Within DFT (r2SCAN), Ga<sub>2</sub>SSe<sub>2</sub> in C2/m is found to have a mean bond length between the Ga site and its 6 nearest neighbours of 2.605 angstrom.